DFT results

According to r²SCAN+U, Mn₂O₃ (space group No. 148) has a net magnetic moment μ of 1.48 μB per atom.
According to GAM, high-temperature O₅V₃ (at a pressure of 5 GPa) has a net magnetic moment μ of 0.62 μB per atom.
At the HSE level, Ba₂Ni₂O₅ (space group No. 155) shows a net magnetic moment μ of 0.00 μB per atom.
At the r²SCAN level, Cs3KLi2(PO4)2 (space group P1) shows a net magnetic moment μ of 0.00 μB per atom.